First-principles data

Task: estimate the PBEsol result for rhombohedral Sc<sub>4</sub>HfN<sub>4</sub> in R-3m, no. 166.
Answer: conventional cell volume (hexagonal axes) 341.8 Å³, number of formula units Z 3 and volume per atom 12.66 Å³

Q: What does r2SCAN give for OsZn5 in P63/mmc?
A: The conventional cell volume (12 atoms) is 168.1 Å³.

Task: estimate the B3LYP result for monoclinic LiNb<sub>3</sub>O<sub>8</sub> in P2<sub>1</sub>/c, no. 14.
Answer: conventional cell volume 567.8 Å³, number of formula units Z 4 and volume per atom 11.83 Å³

Q: What does HSE06 give for rhombohedral Ca<sub>2</sub>ScBiO<sub>6</sub> in R-3, no. 148?
A: The conventional cell volume (hexagonal axes) is 394.8 Å³ and the number of formula units Z is 3.

Q: What does r²SCAN+rVV10 give for Na2PdCl6 in Fm-3m?
A: The conventional cell volume (Z = 4) is 841.3 Å³.

Task: estimate the r2SCAN result for rhombohedral Cd<sub>2</sub>Au<sub>3</sub>Si in R-3m, no. 166.
Answer: conventional cell volume (hexagonal axes, Z = 3) 331.8 Å³

Q: What does PBE+U give for Ba3FeO4F in I4/mcm?
A: The conventional cell volume (Z = 4) is 633.2 Å³.

Task: estimate the LDA result for tetragonal SrMnP in P4/nmm, no. 129.
Answer: conventional cell volume 124.4 Å³ and number of formula units Z 2

Task: estimate the PET-OMat-S (machine-learned potential) result for tetragonal Sn<sub>4</sub>ZnTe<sub>5</sub> in I4, no. 79.
Answer: conventional cell volume 631.6 Å³ and number of formula units Z 2

Task: estimate the HSE06 result for L12 FePd<sub>3</sub> in Pm-3m, no. 221.
Answer: conventional cell volume 57.98 Å³ and number of atoms in the cell 4

Q: What does r2SCAN give for orthorhombic BaCu<sub>5</sub>Ga<sub>7</sub> in Imm2, no. 44?
A: The conventional cell volume (26 atoms) is 414.2 Å³.

Q: What does PBE0 give for zircon-type LuVO4 in I41/amd?
A: The conventional cell volume (Z = 4) is 307.2 Å³ and the volume per atom is 12.80 Å³.

Q: What does PBEsol give for half-Heusler ZrIrAs?
A: The conventional cell volume (Z = 4) is 225.8 Å³.

Task: estimate the PBEsol result for SC16 GaAs in Pa-3, no. 205.
Answer: conventional cell volume 332.7 Å³ and number of formula units Z 8

Q: What does PET-OMat-S (machine-learned potential) give for orthorhombic La<sub>2</sub>NiLiSi<sub>4</sub> in Amm2, no. 38?
A: The conventional cell volume (16 atoms) is 298.7 Å³.

Q: What does r2SCAN give for monoclinic GdBi<sub>3</sub>O<sub>6</sub> in C2/c, no. 15?
A: The conventional cell volume is 722.4 Å³ and the number of atoms in the cell is 40.

Q: What does PBEsol give for monoclinic CaP<sub>2</sub>O<sub>6</sub> in C2/m, no. 12?
A: The conventional cell volume (18 atoms) is 239.7 Å³ and the volume per atom is 13.32 Å³.

Task: estimate the HSE06 result for rhombohedral Lu<sub>2</sub>N in R-3m, no. 166.
Answer: conventional cell volume (hexagonal axes) 169.4 Å³, number of formula units Z 3 and volume per atom 18.82 Å³

Q: What does r2SCAN give for cubic Ca<sub>3</sub>Os<sub>4</sub>Ge<sub>4</sub> in I-43m, no. 217?
A: The conventional cell volume (22 atoms) is 438.5 Å³ and the volume per atom is 19.93 Å³.

Task: estimate the PBEsol result for δ-AuSn.
Answer: conventional cell volume (Z = 2) 90.17 Å³ and volume per atom 22.54 Å³

Q: What does r2SCAN give for Re2CoGa in F-43m?
A: The conventional cell volume is 219.3 Å³ and the number of atoms in the cell is 16.

Task: estimate the PET-MAD-S 1.6 (machine-learned potential) result for YBi3Cl12 in Im-3m.
Answer: conventional cell volume (Z = 2) 1242 Å³ and volume per atom 38.80 Å³

Q: What does r²SCAN+D3(BJ) give for tetragonal Sb<sub>2</sub>InSn in P4/mmm, no. 123?
A: The conventional cell volume (4 atoms) is 111.8 Å³.

Q: What does r2SCAN give for tetragonal Hf<sub>4</sub>Ru<sub>5</sub>Zn in P4/mmm, no. 123?
A: The conventional cell volume (Z = 1) is 161.6 Å³.

Q: What does PBEsol give for Cu2In2Sn in P-3m1?
A: The conventional cell volume (Z = 1) is 98.49 Å³.

Q: What does SCAN+rVV10 give for CdPbPAs in I212121?
A: The conventional cell volume (Z = 4) is 446.2 Å³ and the volume per atom is 27.89 Å³.

Task: estimate the AM05 result for Ag2In2S3Te in C2.
Answer: conventional cell volume 422.0 Å³ and number of atoms in the cell 16

Q: What does r²SCAN+rVV10 give for orthorhombic Sr<sub>3</sub>CaS<sub>4</sub> in Cmmm, no. 65?
A: The conventional cell volume is 418.2 Å³ and the number of atoms in the cell is 16.

Task: estimate the r2SCAN result for LaTi4S8 in R-3m.
Answer: conventional cell volume (hexagonal axes, 39 atoms) 845.9 Å³

Task: estimate the r2SCAN result for tetragonal CsPd<sub>2</sub>Sb in P4/nmm, no. 129.
Answer: conventional cell volume 266.3 Å³ and number of atoms in the cell 8

Task: estimate the r2SCAN result for orthorhombic SmMnCoSiC in Cmc2<sub>1</sub>, no. 36.
Answer: conventional cell volume (Z = 4) 282.8 Å³ and volume per atom 14.14 Å³

Task: estimate the r2SCAN result for Y2Ga3Al3 in R-3m.
Answer: conventional cell volume (hexagonal axes, 48 atoms) 925.9 Å³